Calculated properties

MnZn₅ in Cmmm, #65
functional: r2SCAN
plasma frequency: 5.03 eV
root mean square (RMS) electron velocity on the Fermi surface: 6.83 ×10⁵ m/s
λ × ρ0: 14.2 ×10⁻¹⁶ Ω m²
ħω_p,min: 4.17 eV
largest principal plasma frequency: 6.02 eV
electrical resistivity times electron mean free path (ρ·λ) for transport along the best axis: 10.3 ×10⁻¹⁶ Ω m²

PtTi₃Te₆ in R3̄, #148
functional: r2SCAN
plasma frequency: 2.31 eV
root mean square (RMS) electron velocity on the Fermi surface: 3.23 ×10⁵ m/s
λ × ρ0: 32.0 ×10⁻¹⁶ Ω m²
ħω_p,min: 2.18 eV
largest principal plasma frequency: 2.37 eV
electrical resistivity times electron mean free path (ρ·λ) for transport along the best axis: 29.9 ×10⁻¹⁶ Ω m²

Ti5Al11 in P4mm
functional: r2SCAN
plasma frequency: 2.95 eV
root mean square (RMS) electron velocity on the Fermi surface: 3.65 ×10⁵ m/s
λ × ρ0: 22.6 ×10⁻¹⁶ Ω m²
ħω_p,min: 1.58 eV
largest principal plasma frequency: 3.43 eV
electrical resistivity times electron mean free path (ρ·λ) for transport along the best axis: 16.9 ×10⁻¹⁶ Ω m²

Mn₄AuSiC₂ in P6̄m2, #187
functional: r2SCAN
plasma frequency: 2.13 eV
root mean square (RMS) electron velocity on the Fermi surface: 2.37 ×10⁵ m/s
λ × ρ0: 30.7 ×10⁻¹⁶ Ω m²
ħω_p,min: 1.57 eV
largest principal plasma frequency: 2.36 eV
electrical resistivity times electron mean free path (ρ·λ) for transport along the best axis: 25.4 ×10⁻¹⁶ Ω m²

Cu₁₂Zn₃Si in P4/mmm, #123
functional: r2SCAN
plasma frequency: 7.39 eV
root mean square (RMS) electron velocity on the Fermi surface: 9.31 ×10⁵ m/s
λ × ρ0: 8.68 ×10⁻¹⁶ Ω m²
ħω_p,min: 7.06 eV
largest principal plasma frequency: 7.55 eV
electrical resistivity times electron mean free path (ρ·λ) for transport along the best axis: 8.30 ×10⁻¹⁶ Ω m²

Zr₄SiTe₅ in C2/m, #12
functional: r2SCAN+rVV10
plasma frequency: 2.66 eV
root mean square (RMS) electron velocity on the Fermi surface: 4.10 ×10⁵ m/s
λ × ρ0: 31.3 ×10⁻¹⁶ Ω m²
ħω_p,min: 1.53 eV
largest principal plasma frequency: 3.47 eV
electrical resistivity times electron mean free path (ρ·λ) for transport along the best axis: 20.4 ×10⁻¹⁶ Ω m²

Ni₁₅ZnGe₄ in P4/mmm, #123
functional: r2SCAN
plasma frequency: 2.10 eV
root mean square (RMS) electron velocity on the Fermi surface: 1.83 ×10⁵ m/s
λ × ρ0: 25.0 ×10⁻¹⁶ Ω m²
ħω_p,min: 1.65 eV
largest principal plasma frequency: 2.30 eV
electrical resistivity times electron mean free path (ρ·λ) for transport along the best axis: 20.6 ×10⁻¹⁶ Ω m²

YPd₄ in Imma, #74
functional: r2SCAN
plasma frequency: 3.92 eV
root mean square (RMS) electron velocity on the Fermi surface: 4.55 ×10⁵ m/s
λ × ρ0: 16.7 ×10⁻¹⁶ Ω m²
ħω_p,min: 2.95 eV
largest principal plasma frequency: 4.81 eV
electrical resistivity times electron mean free path (ρ·λ) for transport along the best axis: 10.9 ×10⁻¹⁶ Ω m²

AcCu₂GeSi in I4mm, #107
functional: r2SCAN
plasma frequency: 5.05 eV
root mean square (RMS) electron velocity on the Fermi surface: 7.90 ×10⁵ m/s
λ × ρ0: 15.5 ×10⁻¹⁶ Ω m²
ħω_p,min: 4.96 eV
largest principal plasma frequency: 5.21 eV
electrical resistivity times electron mean free path (ρ·λ) for transport along the best axis: 13.8 ×10⁻¹⁶ Ω m²

Ba₃ZnGa in Cmcm, #63
functional: r2SCAN+rVV10
plasma frequency: 2.80 eV
root mean square (RMS) electron velocity on the Fermi surface: 4.45 ×10⁵ m/s
λ × ρ0: 29.3 ×10⁻¹⁶ Ω m²
ħω_p,min: 1.54 eV
largest principal plasma frequency: 3.26 eV
electrical resistivity times electron mean free path (ρ·λ) for transport along the best axis: 21.0 ×10⁻¹⁶ Ω m²

Ti₃C in Immm, #71
functional: r2SCAN
plasma frequency: 3.49 eV
root mean square (RMS) electron velocity on the Fermi surface: 2.73 ×10⁵ m/s
λ × ρ0: 11.7 ×10⁻¹⁶ Ω m²
ħω_p,min: 3.04 eV
largest principal plasma frequency: 4.22 eV
electrical resistivity times electron mean free path (ρ·λ) for transport along the best axis: 8.18 ×10⁻¹⁶ Ω m²

Y₃AgAl₃Ge₂ in P6̄2m, #189
functional: r2SCAN
plasma frequency: 3.31 eV
root mean square (RMS) electron velocity on the Fermi surface: 4.73 ×10⁵ m/s
λ × ρ0: 22.2 ×10⁻¹⁶ Ω m²
ħω_p,min: 2.65 eV
largest principal plasma frequency: 3.59 eV
electrical resistivity times electron mean free path (ρ·λ) for transport along the best axis: 19.1 ×10⁻¹⁶ Ω m²